First-principles data

1. CoCu3Ni3 in I4mm: MACE-MPA-0 (machine-learned potential) formation energy 0.06 eV/atom
2. NiPaIrO6 in P42nm: r2SCAN+U formation energy -2.10 eV/atom